hexagonal Ba2Sr3InAl5(10-11) slab (P-6m2, no. 187), top layer BaAl, then 2 Sr by DFT-r2SCAN => work function Φ 2.3 eV
NbRh2Al, (110) film, about 8 Å thick, with Sn for the outermost Al by BEEF-vdW => work function Φ 4.5 eV
tetragonal ThGeSe(101) slab (I4/mmm, no. 139), top layer half a layer of Ge, then Se by DFT-r2SCAN => work function Φ 4.4 eV
cubic Nb13In3(111) slab (Fm-3, no. 202) by DFT-r2SCAN => work function Φ 3.9 eV
TiNbN2 (P63/mmc), (10-10) surface by DFT-PBEsol => work function Φ 3.5 eV
tetragonal Cu2InGaSe4(102) slab (I-4, no. 82), top layer half a layer of Se, then Cu2InGaSe2 by DFT-r2SCAN => work function Φ 4.9 eV
tetragonal SrPd2As2(112) slab (I4/mmm, no. 139) by DFT-r2SCAN => work function Φ 3.9 eV
VSnSSe3 (Pm), sheet, 1 layer by rVV10 => work function Φ 5.6 eV
orthorhombic ZnCrN2(001) slab (Pna2_1, no. 33), top layer ZnCr, then N by DFT-r2SCAN => work function Φ 2.9 eV
cubic Ti3VN4(210) slab (Pm-3m, no. 221), top layer TiN (out of TiVN2), then Ti2N2 by DFT-r2SCAN => work function Φ 3.1 eV
GeSeTe, sheet, +0.5% biaxial strain in its plane by DFT-HSE06 => work function Φ 5.4 eV
tetragonal Ir5Al3(104) slab (P4/mmm, no. 123) by DFT-r2SCAN => work function Φ 5.2 eV
triclinic Sr13Rh2(10-3) slab (P-1, no. 2), top layer Sr, then Sr11Rh2 by DFT-r2SCAN => work function Φ 2.6 eV
LiMg6 (P63/m), (21-30) surface by DFT-r2SCAN => work function Φ 3.7 eV
triclinic BaFe2IrO6(O2) (P-1, no. 2), (1-10) surface plane, top layer O, then O by DFT-r2SCAN => work function Φ 5.3 eV
orthorhombic La2CuGe6(001) slab (Amm2, no. 38), top layer 2 Ge, then 2 Ge and Cu by DFT-r2SCAN => work function Φ 4.6 eV
orthorhombic Co4Ni3(100) slab (Immm, no. 71), 6.1 Å film by DFT-PBEsol => work function Φ 4.6 eV
hexagonal Fe3As(10-10) slab (P6_3/mmc, no. 194), 4.3 Å film by DFT-r2SCAN => work function Φ 4.4 eV
tetragonal LaPt2Ge2(001) slab (P4/nmm, no. 129), top layer La, then Pt by DFT-r2SCAN => work function Φ 2.4 eV
Pd4AuB (C2/m), (110) surface by DFT-r2SCAN => work function Φ 4.8 eV
tetragonal Ta4FeGa(101) slab (P4/mcc, no. 124) by DFT-r2SCAN => work function Φ 4.2 eV
tetragonal Ti2Mo(001) slab (I4/mmm, no. 139), 18.9 Å film by DFT-PBEsol => work function Φ 3.5 eV
C15 LuFe2(100) slab, top layer half a layer of Fe, then Lu by DFT-r2SCAN => work function Φ 3.4 eV
Mo3S2Se4, As on the S site (site 2 of 2) in a sheet, 25% As by BLYP (remark: doubtful) => work function Φ 5.1 eV
cubic Ca3BSb(110) slab (Pm-3m, no. 221) by DFT-r2SCAN => work function Φ 2.1 eV
tetragonal LaFeGe3(101) slab (I4mm, no. 107), top layer half a layer of La, then Ge by DFT-r2SCAN => work function Φ 2.9 eV
BaPt4As6 (C2/c), (11-1) surface, ending in half a plane of Ba over As by DFT-r2SCAN => work function Φ 4.1 eV
trigonal Pt2Ga3(10-10) slab (P-3m1, no. 164), top layer half a layer of Ga, then PtGa by DFT-r2SCAN => work function Φ 4.5 eV
Ag4Al5 (P-1), (100) surface, 16.1 Å film by DFT-HSE06 => work function Φ 4.1 eV
orthorhombic Sc2SiS(010) slab (Cmcm, no. 63) by DFT-r2SCAN => work function Φ 3.2 eV
tetragonal PdCu3Au4(104) slab (P4/mmm, no. 123) by DFT-r2SCAN => work function Φ 5.0 eV
trigonal Cu2Al3(10-10) slab (P-3m1, no. 164), top layer CuAl, then CuAl by DFT-r2SCAN => work function Φ 4.4 eV